Within r²SCAN, a pair made of a Hf vacancy and a P atom occupying a Si lattice site in hafnon (hafnium orthosilicate) (remark: P_Si–v_Hf(-5) may not be converged; P_Si–v_Hf can rearrange into a lower defect) is found to have a metastable charge-state transition level (4-/5-) referenced to the VBM of 4.57 eV.
Within r²SCAN, a pair made of H at an interstitial site and an O vacancy in C-type yttria (remark: the atom fills the vacancy) is found to have a metastable charge-state transition level (2+/1+) referenced to the VBM of 0.21 eV, a metastable charge-state transition level (1+/0) referenced to the VBM of 4.14 eV and a metastable charge-state transition level (0/1-) referenced to the VBM of 4.14 eV.
Ca on Ga's site next to a vacancy of Ga in beta-Ga2O3 (C2/m) was studied in HSE (remark: Ca_Ga–v_Ga(+3) can rearrange into a lower defect; the host may rearrange around Ca_Ga–v_Ga(+3); Ca_Ga–v_Ga can rearrange into a lower defect), where its metastable charge-state transition level (3+/2+) referenced to the VBM equals 0.53 eV and its metastable charge-state transition level (3+/2+) under the CBM equals 3.65 eV.
Ga on Ti's site next to Mg on Ti's site in rutile TiO2 (P42/mnm) was studied in HSE (remark: sensitive to the host's soft mode), where its metastable charge-state transition level (1-/2-) referenced to the VBM equals 0.33 eV, its metastable charge-state transition level (1-/2-) under the CBM equals 3.05 eV, its metastable charge-state transition level (2-/3-) referenced to the VBM equals 0.37 eV and its metastable charge-state transition level (2-/3-) under the CBM equals 3.01 eV.